compound & symmetry & case & functional & remark & formation energy (charge +4, Fermi level at VBM) [eV] & formation energy (charge 0, Fermi level at VBM) [eV] & formation energy (charge -1, Fermi level at VBM) [eV] & formation energy (charge -2, Fermi level at VBM) [eV] \\
\hline
Ba2CaO6W & I4/m, tetragonal & Ba vacancy, growth conditions giving the lowest defect formation energy & r2SCAN with HSE06 band edges & further charges may be stable & 2.28 & 3.59 & 4.22 & 5.43 \\